compound, functional, remark, result
Fm-3m LiCl(100) on I4/mmm SrO2(001), r²SCAN+rVV10 with HSE06 band edges, -, VBM of the film relative to the substrate -1.14 eV; CBM of the film relative to the substrate 2.05 eV
Fm-3m PbS(100) on P-43m Cu3TaTe4(100), r²SCAN+rVV10 with HSE06 band edges, -, VBM of the film relative to the substrate 0.20 eV
P2_1/c As2Se3(010)/F-43m GaSb(110) interface, r²SCAN+rVV10 with HSE06 band edges, -, VBM of the film relative to the substrate -1.12 eV; CBM of the film relative to the substrate 0.23 eV
P63/mmc MoSe2(0001) on Fd-3m Si(111), r²SCAN+rVV10 with HSE06 band edges, -, VBM of the film relative to the substrate -0.25 eV; CBM of the film relative to the substrate 0.04 eV
Fm-3m Rb2S(111) on R-3 In6WO12(0001), r²SCAN+rVV10 with HSE06 band edges, -, VBM of the film relative to the substrate 2.97 eV; CBM of the film relative to the substrate 2.21 eV
P4_2/nmc ZrO2(001)/Fdd2 Au2O3(110) interface, r²SCAN+rVV10 with HSE06 band edges, -, VBM of the film relative to the substrate -1.28 eV; CBM of the film relative to the substrate 1.92 eV
P2_1/c CaTiSiO5(100)/Cmcm BaPdS2(010) interface, r²SCAN+rVV10 with HSE06 band edges, -, VBM of the film relative to the substrate -3.31 eV; CBM of the film relative to the substrate 0.22 eV
"I-42d CdGeAs2(100) on P-4m2 InGaAs2(001) [zincblende (100)], fit 3", r²SCAN+rVV10, not checked against measurements, VBM of the film relative to the substrate 0.02 eV; CBM of the film relative to the substrate -0.10 eV
Fm-3m AgBr(100) on Pbam PbZrO3(001), r²SCAN+rVV10 with HSE06 band edges, -, VBM of the film relative to the substrate 0.898 eV; CBM of the film relative to the substrate -0.691 eV
F-43m SiC(110)/Ia-3 Ho2O3(110) interface, r²SCAN+rVV10 with HSE06 band edges, 4f levels left out, VBM of the film relative to the substrate 1.88 eV; CBM of the film relative to the substrate -1.44 eV
R-3c Al2O3(0001) on P-3m1 SrMg2N2(0001), r²SCAN+rVV10 with HSE06 band edges, -, VBM of the film relative to the substrate -4.54 eV; CBM of the film relative to the substrate 0.714 eV
Pnnm InS(010)/F-43m AlAs(110) interface, r²SCAN+rVV10 with HSE06 band edges, -, VBM of the film relative to the substrate -0.0923 eV; CBM of the film relative to the substrate -0.184 eV
I-42d CuGaSe2(110)/I-42d MgGeP2(110) interface, HSE, not checked against measurements, VBM of the film relative to the substrate 0.43 eV; CBM of the film relative to the substrate -0.28 eV
Cc Cu2GeS3(010)/F-43m InSb(110) interface, r²SCAN+rVV10 with HSE06 band edges, -, VBM of the film relative to the substrate -0.48 eV; CBM of the film relative to the substrate 0.66 eV
"Fm-3m CaSe(100)/Pm-3m BaSnO3(100) interface, fit 2", r²SCAN+rVV10 with HSE06 band edges, -, VBM of the film relative to the substrate 1.49 eV; CBM of the film relative to the substrate 1.76 eV
Pm-3m PbTiO3(110) on Ia-3 La2O3(110), r²SCAN+rVV10 with HSE06 band edges, -, VBM of the film relative to the substrate 0.44 eV; CBM of the film relative to the substrate -1.77 eV